Calculated properties

In experiments on the interface of Ge with GaAs, the valence band offset is 0.53 eV (Ge's edge is the higher) and the conduction band offset is 0.27 eV (in size).
Task: estimate the HSE06 result for F-43m GaAs(110) on Fd-3m Ge(110), fit 2 (remark: this method missed its lab check).
Answer: valence offset (film less substrate) -0.61 eV and conduction offset (film less substrate) 0.02 eV